Simulation summary

We ran PET-OMat-S (machine-learned potential) on Zr<sub>4</sub>PdAg intermetallic (P4/mmm) and found that its unit-cell volume (Z = 1) is 125.4 Å³ and its volume per atom is 20.90 Å³. When magnesium zinc germanide (MgZnGe) (P4/nmm) is calculated with r2SCAN meta-GGA, the unit-cell volume (Z = 2) is 107.3 Å³ and the volume per atom is 17.89 Å³. When manganese tin carbide (Mn<sub>3</sub>SnC) (Cmcm) is calculated with HSE06 hybrid DFT (remark: doubtful: it relaxed to a cell whose proportions differ from the given one's by over 8%), the unit-cell volume is 322.3 Å³ and the number of formula units Z is 4. When SiSn (I212121) is calculated with r2SCAN meta-GGA, the unit-cell volume is 429.5 Å³ and the number of formula units Z is 8. When strontium indium sulfide (I422) is calculated with DFT-LDA, the unit-cell volume is 341.6 Å³ and the number of atoms in the cell is 14. When kappa-gallium oxide is calculated with r2SCAN meta-GGA, the unit-cell volume (Z = 8) is 406.0 Å³. When fluorite-type PtSn<sub>2</sub> (Fm-3m) is calculated with r2SCAN meta-GGA, the unit-cell volume is 273.1 Å³ and the number of atoms in the cell is 12. We ran r2SCAN meta-GGA on Sr2HfO4 (Cmce) and found that its unit-cell volume (Z = 4) is 424.2 Å³.